Computed values

tetragonal Pt4Si in I41/amd by DFT (r2SCAN) -> net magnetic moment 0.00 μB/formula unit
perovskite TlCrO3 by DFT (r2SCAN) -> net moment per formula unit 0.00 μB
trigonal CaMgScN2 in P3m1 by DFT (r2SCAN) -> magnetic moment 0.00 μB per formula unit
trigonal LaPuBr6 in P-3 by BEEF-vdW (remark: another spin order may be lower) -> total spin moment 5.00 μB per formula unit
tetragonal Cr2Ga in I4/mmm by DFT (r2SCAN) -> net moment 0.00 μB/formula unit
orthorhombic TiAu5 in Cmmm by hybrid DFT (HSE06) (remark: another spin order may be lower) -> total spin moment per formula unit 1.14 μB
cubic K22Ga6Te7 in Fm-3m by DFT (r2SCAN) (remark: the magnetic order is undecided) -> net moment per formula unit 2.00 μB
rock salt calcium sulfide by hybrid DFT (HSE06) -> magnetic moment per formula unit 0.00 μB
monoclinic yttrium dicarbide in C2/m by DFT (r2SCAN) -> net moment 0.00 μB/formula unit
TaVC2 in P63/mmc by DFT (r2SCAN) -> net moment 0.00 μB per formula unit
Na3YBi2 in P-3m1 by r²SCAN+rVV10 -> total spin moment per formula unit 0.00 μB
hexagonal ScMn6Ge6 in P6/mmm by DFT (LDA) (remark: other calculations of this phase find no net moment) -> magnetic moment 10.07 μB/formula unit
L21 VMn2Al by DFT (LDA) (remark: doubtful) -> magnetic moment 1.97 μB/formula unit
cubic WRu in Pm-3m by AM05+SOC -> net moment per formula unit 0.48 μB
orthorhombic Sc2Mn2CoNi3 in Fmmm by DFT (r2SCAN) (remark: another spin order may be lower) -> total magnetic moment per formula unit 9.59 μB
orthorhombic stannous fluoride in Pbcn by DFT (r2SCAN) -> total spin moment 0.00 μB per formula unit
hexagonal Pt2B in P63/mmc by hybrid DFT (HSE06) -> total magnetic moment per formula unit 0.00 μB
GeB2O5 in P-421m by DFT-PBE -> total spin moment per formula unit 0.00 μB
Pb4Fe3O8Br in P4/mmm by r²SCAN+U -> total magnetic moment 0.00 μB/formula unit
orthorhombic NbGaB in Cmcm by DFT (r2SCAN) -> magnetic moment 0.00 μB per formula unit
tetragonal Dy5Co2Au in I4/mcm by DFT (r2SCAN) (remark: 4f moments left out) -> magnetic moment per formula unit 0.00 μB
LaCuO3 in Pm-3m by DFT (r2SCAN) -> total magnetic moment 0.00 μB per formula unit
rock salt potassium hydride by DFT (r2SCAN) -> total spin moment 0.00 μB per formula unit
cubic VCd3 in Pm-3m by DFT-PBEsol (remark: not the ground state; doubtful: the cells may be in different spin or electronic states, so their differences needn't come from the stated change) -> magnetic moment per formula unit 1.82 μB
La2Mn2Rh3B4 in Fmmm by DFT (r2SCAN) (remark: another spin order may be lower) -> net moment 3.18 μB/formula unit
Na2ZnGeO4 in Pc by r²SCAN+rVV10 -> magnetic moment 0.00 μB/formula unit
tetragonal FeAlSn in I4mm by SOGGA11 (remark: other calculations of this phase find no net moment) -> total magnetic moment per formula unit 1.00 μB
GdCuF6 in R-3m by DFT (r2SCAN) (remark: another spin order may be lower) -> total magnetic moment per formula unit 9.00 μB
rhombohedral CrNiCl3Br3 in R3 by DFT (LDA) (remark: another spin order may be lower) -> total magnetic moment 1.80 μB/formula unit
tetragonal phosphonium bromide in P4/nmm by r²SCAN+rVV10 -> total spin moment per formula unit 0.00 μB
orthorhombic LiEuPSe4 in Ama2 by revPBE+D3 (remark: in its own antiferromagnetic order) -> magnetic moment 0.00 μB/formula unit
monoclinic FeNiSb6 in C2/m by DFT-PBE -> total magnetic moment per formula unit 0.00 μB